formula & symmetry & theory & result \\
\hline
Ti$_2$MnIr & Fm-3m, No. 225 & r2SCAN & mean Bader charge (Ti) 1.44 e; mean Bader charge (Mn) -0.45 e; mean Bader charge (Ir) -2.42 e \\
GaSiSe$_3$ & P-31m, No. 162 & r²SCAN+rVV10 & mean Bader charge (Ga) 1.09 e; mean Bader charge (Si) 1.65 e; mean Bader charge (Se) -0.91 e \\
Nb3Ni3C & Fd-3m & r2SCAN & mean Bader charge (Nb) 1.25 e; mean Bader charge (Ni) -0.60 e; mean Bader charge (C) -1.94 e \\
Sc$_2$GaSi$_2$ & P4/mbm, No. 127 & r2SCAN & mean Bader charge (Sc) 1.47 e; mean Bader charge (Ga) -0.37 e; mean Bader charge (Si) -1.28 e \\
ordered ScMg$_{0.75}$Zn$_{0.25}$ & P4/mmm, No. 123 & r2SCAN & mean Bader charge (Sc) 1.04 e; mean Bader charge (Mg) -0.72 e; mean Bader charge (Zn) -2.03 e \\
Ca3InP & C2/m & r²SCAN+rVV10 & mean Bader charge (Ca) 1.35 e; mean Bader charge (In) -1.91 e; mean Bader charge (P) -2.14 e \\
Ca$_2$Ag$_3$Ga$_4$Al & P-4m2, No. 115 & r2SCAN & mean Bader charge (Ca) 1.42 e; mean Bader charge (Ag) -0.77 e; mean Bader charge (Ga) -0.38 e; mean Bader charge (Al) 1.02 e \\
B₆NdNi₁₂ & Cmc2₁, No. 36 & r2SCAN & mean Bader charge (Nd) 1.73 e; mean Bader charge (Ni) 0.00 e; mean Bader charge (B) -0.29 e \\